Simulation summary

We ran r2SCAN on MgTiCo₄ (F4̄3m, #216) and found that its reflectance (λ = 450 nm) is 60 %, its reflectance (λ = 550 nm) is 57 %, its reflectance (λ = 633 nm) is 61 % and its reflectance (λ = 650 nm) is 63 %.
We ran r2SCAN on Hf2Pt2In (P4/mbm) and found that its reflectance (λ = 450 nm) is 49 %, its reflectance (λ = 550 nm) is 50 %, its reflectance (λ = 633 nm) is 56 % and its reflectance (λ = 650 nm) is 57 %.
When BaIrAl2 (R-3m) is calculated with r2SCAN, the reflectance (λ = 450 nm) is 43 %, the reflectance (λ = 550 nm) is 47 %, the reflectance (λ = 633 nm) is 55 % and the reflectance (λ = 650 nm) is 55 %.
When CaMg₁₄Zr (P4/mmm, #123) is calculated with r2SCAN, the reflectance (λ = 450 nm) is 77 %, the reflectance (λ = 550 nm) is 74 %, the reflectance (λ = 633 nm) is 76 % and the reflectance (λ = 650 nm) is 76 %.
When CsAg₂Hg₂F₇ (I4/mmm, #139) is calculated with r2SCAN, the reflectance (λ = 450 nm) is 10 %, the reflectance (λ = 550 nm) is 10 %, the reflectance (λ = 633 nm) is 10 % and the reflectance (λ = 650 nm) is 10 %.
When In6GaBi2 (Amm2) is calculated with r²SCAN+rVV10, the reflectance (λ = 450 nm) is 79 %, the reflectance (λ = 550 nm) is 79 %, the reflectance (λ = 633 nm) is 78 % and the reflectance (λ = 650 nm) is 78 %.
When MgPd₄Pt₄ (I4/mmm, #139) is calculated with r2SCAN, the reflectance (λ = 450 nm) is 65 %, the reflectance (λ = 550 nm) is 70 %, the reflectance (λ = 633 nm) is 75 % and the reflectance (λ = 650 nm) is 76 %.
When Ti3TaRh2 (P4/mmm) is calculated with r2SCAN, the reflectance (λ = 450 nm) is 49 %, the reflectance (λ = 550 nm) is 50 %, the reflectance (λ = 633 nm) is 53 % and the reflectance (λ = 650 nm) is 54 %.